Calculated properties

We ran DFT (r2SCAN) on orthorhombic Ga₂ZrGe (space group #63) and found that its conventional cell volume (32 atoms) is 567.7 Å³.
We ran rVV10 on C6H6Cl2N2O (space group P-1) and found that its conventional cell volume is 378.9 Å³, its number of atoms in the cell is 34 and its volume per atom is 11.14 Å³.
We ran DFT (r2SCAN) on triclinic SnZnF₄ (space group #2) and found that its conventional cell volume (12 atoms) is 163.6 Å³ and its volume per atom is 13.63 Å³.
When orthorhombic Mn₃Ca₂Ge₂ (space group #51) is calculated with DFT (PBE), the conventional cell volume is 286.0 Å³, the number of atoms in the cell is 14 and the volume per atom is 20.43 Å³.
We ran rigid-ion Morse (force field) on SrSc2O4 (space group Pnma) and found that its conventional cell volume is 351.2 Å³, its number of atoms in the cell is 28 and its volume per atom is 12.54 Å³.
When triclinic Te₂Se (space group #1) is calculated with DFT (LDA), the conventional cell volume (Z = 1) is 83.55 Å³.
When rhombohedral AgCo₇Ta₄ (space group #166) is calculated with EAM (force field), the conventional cell volume (hexagonal axes) is 493.1 Å³ and the number of atoms in the cell is 36.
We ran hybrid DFT (HSE06) on tetragonal GaAlAuAgSe₄ (space group #82) and found that its conventional cell volume is 395.0 Å³ and its number of atoms in the cell is 16.
We ran PET-OMat-S (machine-learned potential) on tetragonal InAl₈ (space group #139) and found that its conventional cell volume (18 atoms) is 319.4 Å³ and its volume per atom is 17.74 Å³.
When orthorhombic AlGa₃Hf₂ (space group #65) is calculated with DFT (r2SCAN), the conventional cell volume is 206.2 Å³ and the number of atoms in the cell is 12.
We ran DFT (r2SCAN) on rhombohedral Zr₃C₂O₂ (space group #166) and found that its conventional cell volume (hexagonal axes) is 260.0 Å³ and its number of formula units Z is 3.
When monoclinic Ni₃RuGe₂Si₂ (space group #6) is calculated with DFT (r2SCAN), the conventional cell volume (8 atoms) is 104.1 Å³ and the volume per atom is 13.01 Å³.
When monoclinic Mo₂NbHf (space group #6) is calculated with OFR2, the conventional cell volume is 68.50 Å³ and the number of formula units Z is 1.
We ran DFT (r2SCAN) on orthorhombic FeTiP (space group #62) and found that its conventional cell volume (Z = 4) is 144.7 Å³.
When orthorhombic Nb₂TaN₃ (space group #38) is calculated with DFT (r2SCAN), the conventional cell volume (12 atoms) is 130.0 Å³.
When zinc blende GaN (space group #216) is calculated with PBE+D3(BJ), the conventional cell volume is 95.58 Å³ and the number of formula units Z is 4.